DFT results

CaYCuS3 in Pnma by r²SCAN shifted to the HSE06 gap → refractive index for 589 nm light polarised parallel to the a-axis 2.81, refractive index n along [010] at λ = 589 nm 2.76, refractive index at 589 nm for light polarized along c 2.87
BaZrTeO6 in P-31c by r²SCAN shifted to the HSE06 gap → ordinary index n$_o$ at 589 nm (E ⊥ c) 1.88, refractive index at 589 nm for light polarized along c 1.80
CsAgOsCl₆ (cesium silver osmium chloride) in C2 by r²SCAN+rVV10 shifted to the HSE06 gap → index of refraction at 589 nm for light polarized 5° from the c-axis 1.85, RI at 589 nm (almost normal to the bc plane) 2.07, refractive index n along [010] at λ = 589 nm 2.46
In$_2$CaP$_2$ in R$\bar{3}$m by r²SCAN+rVV10 shifted to the HSE06 gap → ordinary index n$_o$ at 589 nm (E ⊥ c) 3.59, refractive index at 589 nm for light polarized along c 3.94
RbInAl2Br8 in R-3 by r²SCAN+rVV10 shifted to the HSE06 gap → ordinary index n$_o$ at 589 nm (E ⊥ c) 1.88, refractive index at 589 nm for light polarized along c 1.87
CsNdO2 in P63/mmc by r²SCAN shifted to the HSE06 gap → ordinary index n$_o$ at 589 nm (E ⊥ c) 1.99, refractive index at 589 nm for light polarized along c 1.93
NaErWMoO8 in I-4 by r²SCAN shifted to the HSE06 gap → ordinary index n$_o$ at 589 nm (E ⊥ c) 2.14, refractive index at 589 nm for light polarized along c 2.06
La$_4$N$_2$SeS$_2$ in C2/m by r²SCAN+rVV10 shifted to the HSE06 gap → index of refraction at 589 nm for light polarized 18° from the c-axis 2.68, refractive index n along [010] at λ = 589 nm 2.73, RI at 589 nm (vibration direction 12° from a) 2.79
Mn$_3$OF$_8$ in P$\bar{1}$ by r²SCAN+U shifted to the HSE06 gap → n(589 nm) at 53° from the b axis 1.84, index of refraction at 589 nm for light polarized 40° from the c-axis 2.05, RI at 589 nm (vibration direction 48° from a) 2.19
GaInNa$_2$Te$_4$ in I$\bar{4}$ by r²SCAN+rVV10 shifted to the HSE06 gap → ordinary index n$_o$ at 589 nm (E ⊥ c) 2.81, refractive index at 589 nm for light polarized along c 2.78
C₁₄H₁₁ErN₂O₁₁ in P1̄ by r²SCAN+rVV10 shifted to the HSE06 gap → index of refraction at 589 nm for light polarized 22° from the c-axis 1.57, RI at 589 nm (vibration direction 22° from a) 1.93, n(589 nm) at 30° from the b axis 2.04
PtKRbP$_2$ in Cmcm by r²SCAN+rVV10 shifted to the HSE06 gap → refractive index for 589 nm light polarised parallel to the a-axis 2.98, refractive index n along [010] at λ = 589 nm 3.45, refractive index at 589 nm for light polarized along c 3.79
MnCl$_2$F in C2/m by r²SCAN+U shifted to the HSE06 gap → RI at 589 nm (vibration direction 37° from a) 2.12, index of refraction at 589 nm for light polarized 26° from the c-axis 2.85, refractive index n along [010] at λ = 589 nm 3.85
Rb2Pd3ZrS6 in Fmmm by r²SCAN shifted to the HSE06 gap → refractive index for 589 nm light polarised parallel to the a-axis 2.93, refractive index n along [010] at λ = 589 nm 2.60, refractive index at 589 nm for light polarized along c 2.88
Ta$_9$Pb$_{12}$O$_{20}$F$_{29}$ in I4/m by r²SCAN shifted to the HSE06 gap → ordinary index n$_o$ at 589 nm (E ⊥ c) 1.95, refractive index at 589 nm for light polarized along c 2.01
MoCa$_2$K$_3$O$_6$ in C2/m by r²SCAN+U shifted to the HSE06 gap → refractive index n along [010] at λ = 589 nm 1.97, refractive index (589 nm, nearly ⊥ ab plane) 1.97, RI at 589 nm (vibration direction 8° from a) 2.18